* BiAlO4 (space group P3121, trigonal): SevenNet-0 (machine-learned potential) unit-cell volume 291.7 Å³, number of atoms in the cell 18, volume per atom 16.20 Å³
* In3SrLiP4 (space group P-43m, cubic): DFT-PBE unit-cell volume 242.9 Å³, number of formula units Z 1
* Li2TmMg6 (space group P-31m): DFT (r2SCAN) unit-cell volume 206.6 Å³, number of formula units Z 1
* AuSrAs (space group Cmcm, orthorhombic): optPBE-vdW unit-cell volume 306.9 Å³, number of atoms in the cell 12